Computed values

Ge30As12Te33.6Se24.4 glass (at.%)
functional: HSE06 hybrid DFT
remark: a learned potential made the glass
calculated band gap (tail states excluded): 1.538 eV

NaMg3H2As3O12 (No. 15)
functional: r2SCAN meta-GGA
electron band mass: 0.45 m₀

SnAl3Pt4Y2 (No. 115)
functional: r2SCAN meta-GGA
Fermi-level DOS including spin-orbit effects: 0.44 per eV per atom

Sn4Ir3MgLa2 (No. 115)
functional: r2SCAN meta-GGA
atomic volume: 22.8 Å3/atom